1. rhombohedral magnesium hafnium arsenide MgHfAs₂ [R3̄m]: r2SCAN meta-GGA wavenumber of the lowest-lying optical phonon at the Brillouin zone centre (negative if imaginary) 102.5 cm^-1
2. GeV2C2Sn [P3m1]: r2SCAN meta-GGA wavenumber of the lowest-lying optical phonon at the Brillouin zone centre (negative if imaginary) 25.62 cm^-1
3. hexagonal hafnium indium nitride Hf₂InN [P6₃/mmc]: DFT (PBEsol) wavenumber of the lowest-lying optical phonon at the Brillouin zone centre (negative if imaginary) 50.39 cm^-1, phonon-induced electrical resistivity parallel to the basal plane at 300 K 22.10 micro-ohm cm, c-axis electron-phonon resistivity at 300 K 25.24 micro-ohm cm, electron-phonon coupling constant λ 0.329, electron mean free path at 300 K 8.373 nm
4. hexagonal tin iron germanide SnFe₃Ge₂ [P6/mmm], [112̄0] axis strained uniaxially by -1%: r2SCAN meta-GGA wavenumber of the lowest-lying optical phonon at the Brillouin zone centre (negative if imaginary) 67.83 cm^-1
5. tetragonal tin oxide SnO₂ [I4/m]: HSE06 hybrid DFT wavenumber of the lowest-lying optical phonon at the Brillouin zone centre (negative if imaginary) 89.35 cm^-1
6. trigonal MgZn₅S₄Se₂ [P3m1], biaxially strained by -2% in the (0001) plane: DFT (PBEsol) wavenumber of the lowest-lying optical phonon at the Brillouin zone centre (negative if imaginary) 32.62 cm^-1, direction-averaged optical dielectric constant 6.114, mean long-wavelength refractive index 2.473, optical anisotropy Δn (ne − no) 0.023
7. monoclinic Hf₂GeSiO₈ [C2/m]: r2SCAN meta-GGA wavenumber of the lowest-lying optical phonon at the Brillouin zone centre (negative if imaginary) 67.14 cm^-1, direction-averaged optical dielectric constant 4.179, mean long-wavelength refractive index 2.044
8. tetragonal rubidium silver copper sulfide RbAg₂CuS₂ [I4/mmm], lattice fixed to that of RbNa₂CuS₂: DFT (PBEsol) wavenumber of the lowest-lying optical phonon at the Brillouin zone centre (negative if imaginary) -39.00 cm^-1
9. trigonal intermetallic Ta₅W [P3̄m1], at 16 GPa: SevenNet-l3i5 (machine-learned potential) wavenumber of the lowest-lying optical phonon at the Brillouin zone centre (negative if imaginary) 91.49 cm^-1
10. Al6As5Sb [P3m1], +1.5% biaxial strain in the (0001) plane: r2SCAN meta-GGA wavenumber of the lowest-lying optical phonon at the Brillouin zone centre (negative if imaginary) 43.73 cm^-1, lattice thermal conductivity at 300 K, averaged over x, y and z 45.29 W/(m K), phonon thermal conductivity perpendicular to the c-axis at 300 K 54.76 W/(m K), directionally averaged lattice thermal conductivity at 300 K without isotope scattering 45.72 W/(m K)
11. trigonal CdZn₂Se₂Te [P3m1]: DFT (PBEsol) wavenumber of the lowest-lying optical phonon at the Brillouin zone centre (negative if imaginary) 29.51 cm^-1, lattice thermal conductivity at 300 K, averaged over x, y and z 3.896 W/(m K), phonon thermal conductivity perpendicular to the c-axis at 300 K 4.222 W/(m K), phonon thermal conductivity along the c-axis at 300 K 3.243 W/(m K), directionally averaged lattice thermal conductivity at 300 K without isotope scattering 3.978 W/(m K)
12. orthorhombic intermetallic V₆Mo₃ZnRu₂ [Immm]: DFT (PBEsol) wavenumber of the lowest-lying optical phonon at the Brillouin zone centre (negative if imaginary) 134.5 cm^-1